Calculated properties

monoclinic HgH₂P₄O₁₂ (space group P2₁/c) by r2SCAN -> formation energy -1.89 eV per atom
V5Ru6Sb (space group C2/m) by r2SCAN -> formation energy -0.28 eV per atom